Computed values

r2SCAN+rVV10 run on zirconium pentatelluride (space group Cmcm) finished: volume of the unit cell (Z = 4) = 813.6 Å³
MACE-MPA-0 (machine-learned potential) run on Zn3IrAu2 (space group P4/mmm) finished: volume of the unit cell (Z = 1) = 92.33 Å³
PBE run on PtCoAl (space group P3m1) finished: volume of the unit cell (Z = 1) = 40.79 Å³, volume per atom = 13.60 Å³
r2SCAN run on Sn3HgSe4 (space group R-3m) finished: volume of the unit cell (hexagonal axes) = 631.2 Å³, number of formula units Z = 3, volume per atom = 26.30 Å³
HISS run on CaLa2Zn3 (space group P4/mmm) finished: volume of the unit cell (Z = 1) = 161.1 Å³
PBEsol run on La12AsPS10 (space group C2/m) finished: volume of the unit cell = 1198 Å³, number of atoms in the cell = 48
PBE run on KMoF4 (space group Cmcm) finished: volume of the unit cell = 423.4 Å³, number of formula units Z = 4, volume per atom = 17.64 Å³
r2SCAN+rVV10 run on NaCaFe4P4 (space group P4/mmm) finished: volume of the unit cell = 143.5 Å³, number of atoms in the cell = 10
r2SCAN run on Ni2Si (space group I4/mmm) finished: volume of the unit cell (6 atoms) = 72.87 Å³
r2SCAN+rVV10 run on Y2Pt2O7 (space group Fd-3m) finished: volume of the unit cell (88 atoms) = 1048 Å³
LDA run on Ti2MoPd (space group P4/mmm) finished: volume of the unit cell = 59.32 Å³, number of atoms in the cell = 4, volume per atom = 14.83 Å³
rVV10 run on TiPtS2Se2 (space group P-3m1) finished: volume of the unit cell (6 atoms) = 127.2 Å³
HSE06 run on V7Cr (space group P-4m2) finished: volume of the unit cell = 104.1 Å³, number of atoms in the cell = 8
r2SCAN run on NiSnN2 (space group P3m1) finished: volume of the unit cell (4 atoms) = 51.32 Å³
PBEsol run on YNi2Ga5 (space group Immm) finished: volume of the unit cell (Z = 2) = 251.8 Å³
rev-vdW-DF2 run on WC-type tungsten mononitride finished: volume of the unit cell (2 atoms) = 20.51 Å³, volume per atom = 10.26 Å³
PBEsol run on cinnabar-phase mercury(II) selenide finished: volume of the unit cell (Z = 3) = 138.4 Å³
SevenNet-l3i5 (machine-learned potential) run on MgAg5 (space group Amm2) finished: volume of the unit cell = 217.1 Å³, number of atoms in the cell = 12
PBEsol run on A15 V3Sn finished: volume of the unit cell (8 atoms) = 117.7 Å³
PBE run on CoRu (space group Pm-3m) finished: volume of the unit cell (2 atoms) = 24.99 Å³
PBEsol run on AgAlS2 (space group P3m1) finished: volume of the unit cell (Z = 1) = 71.47 Å³, volume per atom = 17.87 Å³
r2SCAN run on lanthanum nickel dicarbide (space group Amm2) finished: volume of the unit cell = 111.3 Å³, number of formula units Z = 2, volume per atom = 13.91 Å³
PBEsol run on BaCo2Si (space group P63/mmc) finished: volume of the unit cell = 154.9 Å³, number of formula units Z = 2
PET-OMat-S (machine-learned potential) run on YFe2Si2 (space group Fmmm) finished: volume of the unit cell = 297.9 Å³, number of formula units Z = 4
PBEsol run on indium monobismuthide (space group Fm-3m) finished: volume of the unit cell (Z = 4) = 239.1 Å³
PET-OMAD-S+D3(BJ) (machine-learned potential) run on GaAlTe2 (space group P-6m2) finished: volume of the unit cell (8 atoms) = 225.7 Å³, volume per atom = 28.22 Å³
r2SCAN+rVV10 run on Tl2PdHg2Cl8 (space group C2/m) finished: volume of the unit cell = 678.5 Å³, number of atoms in the cell = 26, volume per atom = 26.10 Å³
SevenNet-0 (machine-learned potential) run on VTi3O8 (space group C222) finished: volume of the unit cell = 280.3 Å³, number of formula units Z = 2, volume per atom = 11.68 Å³
PBEsol run on Ti3Zn2Si (space group P4/mmm) finished: volume of the unit cell (6 atoms) = 87.13 Å³, volume per atom = 14.52 Å³
r2SCAN+rVV10 run on TaNb2Te6 (space group Cm) finished: volume of the unit cell (Z = 2) = 480.6 Å³, volume per atom = 26.70 Å³
SevenNet-0 (machine-learned potential) run on Pb2OBr2 (space group Cmmm) finished: volume of the unit cell (Z = 2) = 281.8 Å³
r2SCAN+D4 run on anosovite-type tritantalum pentanitride finished: volume of the unit cell = 407.0 Å³, number of atoms in the cell = 32